| formula | space group | theory | result |
|---|---|---|---|
| alpha-CsI3Pb | Pm-3m | r2SCAN+rVV10 | conventional cell volume (Z = 1) 246.4 Å³ |
| Cl4I2NbRb | P-1 | GGA-PBEsol | unit cell volume (8 atoms) 263.0 Å³ |
| AgAu4Ba2Bi3 | P-4m2 | HSE | unit cell volume 278.2 Å³; number of formula units Z 1; volume per atom 27.82 Å³ |
| InNiSn | Amm2 | GGA-PBEsol | volume of the conventional unit cell 113.6 Å³; number of formula units Z 2 |
| S3SrTe | Pna21 | r²SCAN | volume of the conventional unit cell 549.4 Å³; number of atoms in the cell 20; volume per atom 27.47 Å³ |
| S3SnTl2 | C2/m | r2SCAN+rVV10 | cell volume (Z = 4) 637.4 Å³; volume per atom 26.56 Å³ |
| BaIn2O4 | P6322 | HSE | cell volume 271.7 Å³; number of formula units Z 2; volume per atom 19.40 Å³ |
| Al2As3In4Sb3 | Cm | GGA-PBE | conventional cell volume (Z = 2) 734.9 Å³ |